| compound | symmetry | method | result |
|---|---|---|---|
| monoclinic Hf<sub>2</sub>ZrPt<sub>2</sub>Se<sub>10</sub> | Cm, No. 8 | r2SCAN+D3(BJ) | unit cell volume (Z = 2) 724.8 Å³; volume per atom 24.16 Å³ |
| UBi | Pm-3m | rVV10 | volume of the conventional unit cell (Z = 1) 58.16 Å³ |
| tetragonal AcNiAl | P4/nmm, No. 129 | r2SCAN | unit cell volume 143.2 Å³; number of formula units Z 2 |
| orthorhombic WMoRuCo<sub>5</sub> | Amm2, No. 38 | PBEsol | cell volume V (16 atoms) 185.6 Å³ |
| MgAlInS2Te2 | C2 | PBEsol | unit cell volume 395.6 Å³; number of atoms in the cell 14 |
| Sr5SSe4 | I4/mmm | PET-OMat-S (machine-learned potential) | volume of the unit cell 612.4 Å³; number of formula units Z 2 |
| monoclinic In(TeO<sub>3</sub>)F | P2<sub>1</sub>/c, No. 14 | r2SCAN+rVV10 | volume of the conventional unit cell 343.0 Å³; number of atoms in the cell 24; volume per atom 14.29 Å³ |
| tetragonal Zr<sub>2</sub>Ga | I4/mcm, No. 140 | r2SCANh | cell volume (Z = 4) 244.1 Å³ |
| orthorhombic CoI<sub>2</sub>O<sub>8</sub> | Ama2, No. 40 | r2SCAN+U | cell volume V 600.2 Å³; number of atoms in the cell 44 |
| orthorhombic TiVSi<sub>4</sub> | F222, No. 22 | SevenNet-l3i5 (machine-learned potential) | unit cell volume (Z = 4) 318.8 Å³; volume per atom 13.28 Å³ |
| monoclinic Ag<sub>2</sub>In<sub>2</sub>SeS<sub>3</sub> | C2, No. 5 | r2SCAN | unit-cell volume 406.2 Å³; number of formula units Z 2; volume per atom 25.39 Å³ |
| cubic BaPb<sub>3</sub> | Pm-3m, No. 221 | PBEsol | unit-cell volume (4 atoms) 126.6 Å³; volume per atom 31.64 Å³ |
| Sc2CF2 | P-3m1 | optB88-vdW | conventional cell volume (Z = 1) 62.53 Å³; volume per atom 12.51 Å³ |
| monoclinic MgZnSSe | Pm, No. 6 | HSE06 | cell volume V 183.3 Å³; number of formula units Z 2; volume per atom 22.92 Å³ |
| hexagonal Fe<sub>6</sub>Ga<sub>2</sub>B | P-62m, No. 189 | r2SCAN | unit cell volume (Z = 1) 104.3 Å³ |
| monoclinic Cd<sub>3</sub>HgSTe<sub>3</sub> | Pm, No. 6 | PBEsol | unit cell volume 252.7 Å³; number of formula units Z 1 |